First-principles data

r2SCAN gives the titanium-zirconium pair (Ti_Hf–Zr_Hf) in hafnium oxide (HfO2) (Pca21, #29) a transition level above valence band (+2/+1) of -0.25 eV, a transition level above valence band (+1/0) of -0.10 eV, a transition level above valence band (0/-1) of 3.29 eV and a transition level above valence band (-1/-2) of 4.33 eV.
r2SCAN predicts that a dilute In dopant in Ti3NbN4 (Pm-3m, #221) (remark: it replaces Nb) has a heat of solution at saturation of 2.49 eV and a change of volume of 4.1 Å³ per solute atom.
r2SCAN + spin-orbit coupling predicts that Sc6Fe2In (Immm) has a spin magnetisation of 0.08 T.
r2SCAN+U shifted to the HSE06 gap gives Y2Co2O7 (R-3, #148) a direct absorption at 589 nm of 3.0 per μm and an efficiency of an ideal solar cell 0.5 μm thick by direct absorption of 22.1 %.
r2SCAN gives Ca2IrGa6 (C2/m, #12) an absorption of a small sphere in water (400 to 700 nm) of 13 μm²/μm³ and an absorption of a small sphere in water (700 to 1350 nm) of 3.7 μm²/μm³.
r2SCAN predicts that EuIrZn2 (Cmcm, #63) has an energy of formation of -0.42 eV/atom.
r2SCAN predicts that Mg4Zn3NiO8 (P3m1) has a largest spin moment on one atom of 1.597 μB.
r2SCAN predicts that BaMgPtGe2 (I-4m2, #119) has a states at the Fermi level per eV per atom of its element (Ba 5d) of 0.36, a states at the Fermi level per eV per atom of its element (Pt 5d) of 0.34, a states at the Fermi level per eV per atom of its element (Ge 4s) of 0.037 and a states at the Fermi level per eV per atom of its element (Ge 4p) of 0.42.